Computed values

crystal  space group  system  method  remark  result
Co5Ti3B2  P4/mbm  -  r²SCAN  -  largest magnetic moment from the spin density integrated over an atomic sphere 0.97 Bohr magnetons; min E(other magnetic orders) − min E(altermagnetic orders) -12 meV per magnetic atom
Sr4RhAu  P4/mmm  1 + 1 superlattice  r²SCAN  -  density of states N(E) averaged over approximately EF ± 0.4 eV 0.391 states/eV per atom
La6MgCu2  Immm  -  r²SCAN  -  E_f -0.07 eV per atom
Cu2Li2SiTe3Se  Pnma  hydrogen interstitial  the study of a defect (r²SCAN, against HSE06's band edges)  -  E_form (mid-gap Fermi level, growth conditions favoring the defect) 1.43 eV
(1 3 1) Ga3ZnTi2 surface  Cmmm  -  RPBE  on (131), next to Ti  RPBE activation energy for H2O dissociation from the gas phase 0.17 eV; RPBE activation energy for H2O* dissociation 0.58 eV; ETS for H2O dissociation in RPBE 0.171 eV; dissociative chemisorption energy of H2O with fragments on neighbouring sites at the RPBE level -0.99 eV
Mg5Ga2Bi  I4/mcm  -  r²SCAN  -  bulk modulus 31 GPa
FeMnS3  P21/m  -  r²SCAN  -  Pugh ratio (K/G) 1.82; longitudinal sound velocity 4.93 km s⁻¹; transverse speed of sound 2.78 km s⁻¹; mean sound speed 3.09 km s⁻¹; θD 357 K; amorphous limit of the lattice thermal conductivity 0.88 W m⁻¹ K⁻¹
Al2Sr3P4  C2/c  -  r²SCAN  -  E_above_hull 0.0 meV per atom; cohesive energy 4.09 eV per atom; ρ_calc 3.26 g cm⁻³